Calculated properties

At the r2SCAN+rVV10 level, silicon barium yttrium oxynitride glass (Ba/(Si+Ba+Y) = 0.21, Y/(Si+Ba+Y) = 0.06, N/(N+O) = 0.6) (remark: a learned potential made the glass) shows a S_vib at T = 300 K of 1.88 k_B per atom and a ZPVE of 94.5 meV atom⁻¹.
At the r2SCAN level, non-crystalline Co0.48Fe0.3P0.22 (remark: a learned potential made the glass) shows a S_vib at T = 300 K of 3.32 k_B per atom and a ZPVE of 41.1 meV atom⁻¹.
At the r2SCAN+rVV10 level, Si0.71Ba0.29O1.71 glass (remark: a learned potential made the glass) shows a S_vib at T = 300 K of 2.23 k_B per atom and a ZPVE of 90.1 meV atom⁻¹.
According to r2SCAN+rVV10, Sb0.13Te0.37Se0.23S0.27 glass (remark: a learned potential made the glass) has a S_vib at T = 300 K of 5.32 k_B per atom and a ZPVE of 24.5 meV atom⁻¹.
According to r2SCAN+rVV10, Si0.51B0.27Na0.22O1.535 glass (remark: a learned potential made the glass) has a S_vib at T = 300 K of 1.90 k_B per atom and a ZPVE of 104 meV atom⁻¹.
According to r2SCAN+rVV10, Si–B–N glass (60 at.% Si, 27 at.% B and 13 at.% N, 2.103 g/cm3) (remark: a learned potential made the glass) has a S_vib at T = 300 K of 1.95 k_B per atom and a ZPVE of 82.1 meV atom⁻¹.
According to r2SCAN+rVV10, Ge0.44Sb0.24Se0.32 glass (remark: a learned potential made the glass) has a S_vib at T = 300 K of 4.92 k_B per atom and a ZPVE of 25.5 meV atom⁻¹.
At the r2SCAN+rVV10 level, amorphous Sb18Se82 (remark: a learned potential made the glass) shows a S_vib at T = 300 K of 5.44 k_B per atom and a ZPVE of 22.9 meV atom⁻¹.
According to r2SCAN+rVV10, amorphous Hf60La30Si10 oxide (remark: a learned potential made the glass) has a S_vib at T = 300 K of 2.57 k_B per atom and a ZPVE of 66.3 meV atom⁻¹.
According to r2SCAN+rVV10, Ta0.74Al0.16Zr0.1O2.29 glass (remark: a learned potential made the glass) has a S_vib at T = 300 K of 2.36 k_B per atom and a ZPVE of 73.9 meV atom⁻¹.
At the r2SCAN+rVV10 level, amorphous Ag5Se70Te25 (remark: a learned potential made the glass) shows a S_vib at T = 300 K of 5.64 k_B per atom and a ZPVE of 21.1 meV atom⁻¹.
At the r2SCAN+rVV10 level, Zn0.36Sn0.31In0.2W0.13O1.67 glass (remark: a learned potential made the glass) shows a S_vib at T = 300 K of 2.60 k_B per atom and a ZPVE of 65.3 meV atom⁻¹.
At the r2SCAN level, non-crystalline Fe0.57Ta0.2B0.23 (remark: a learned potential made the glass) shows a S_vib at T = 300 K of 3.22 k_B per atom and a ZPVE of 48.2 meV atom⁻¹.
At the r2SCAN+rVV10 level, Sn0.72Al0.28O1.86 glass (remark: a learned potential made the glass) shows a S_vib at T = 300 K of 2.14 k_B per atom and a ZPVE of 74.5 meV atom⁻¹.
At the r2SCAN+rVV10 level, Hf0.65Ta0.35O2.175 glass (remark: a learned potential made the glass) shows a S_vib at T = 300 K of 2.42 k_B per atom and a ZPVE of 69.6 meV atom⁻¹.
At the r2SCAN+rVV10 level, amorphous Ge39Te61 (remark: a learned potential made the glass) shows a S_vib at T = 300 K of 5.62 k_B per atom and a ZPVE of 20.2 meV atom⁻¹.
According to r2SCAN+rVV10, Si0.71P0.18Y0.11O2.035 glass (remark: a learned potential made the glass) has a S_vib at T = 300 K of 1.82 k_B per atom and a ZPVE of 101 meV atom⁻¹.
At the r2SCAN+rVV10 level, hafnium magnesium strontium oxynitride glass (Mg/(Hf+Mg+Sr) = 0.27, Sr/(Hf+Mg+Sr) = 0.08, N/(N+O) = 0.06) (remark: a learned potential made the glass) shows a S_vib at T = 300 K of 2.44 k_B per atom and a ZPVE of 66.7 meV atom⁻¹.
According to r2SCAN+rVV10, amorphous Al56Lu33Si11 oxide (remark: a learned potential made the glass) has a S_vib at T = 300 K of 2.03 k_B per atom and a ZPVE of 82.2 meV atom⁻¹.
According to r2SCAN+rVV10, Si0.6La0.26Al0.14O1.8 glass (remark: a learned potential made the glass) has a S_vib at T = 300 K of 2.04 k_B per atom and a ZPVE of 90.2 meV atom⁻¹.
According to r2SCAN+rVV10, amorphous C83N9Si8 at 2.609 g/cm³ (remark: a learned potential made the glass) has a S_vib at T = 300 K of 0.760 k_B per atom and a ZPVE of 154 meV atom⁻¹.
According to r2SCAN+rVV10, Al0.72Hf0.12Zr0.09Y0.07O1.605 glass (remark: a learned potential made the glass) has a S_vib at T = 300 K of 1.83 k_B per atom and a ZPVE of 83.4 meV atom⁻¹.
According to r2SCAN+rVV10, silicon aluminum oxynitride glass (Al/(Si+Al) = 0.05, N/(N+O) = 0.85) (remark: a learned potential made the glass) has a S_vib at T = 300 K of 1.24 k_B per atom and a ZPVE of 110 meV atom⁻¹.
According to r2SCAN+rVV10, Zn0.56Ge0.24In0.2O1.34 glass (remark: a learned potential made the glass) has a S_vib at T = 300 K of 2.65 k_B per atom and a ZPVE of 64.3 meV atom⁻¹.